Simulation summary

At the PBE level, Sc2Ta2Al3GaSi4 (C2) shows a cell volume of 398.3 Å³ and a number of formula units Z of 2.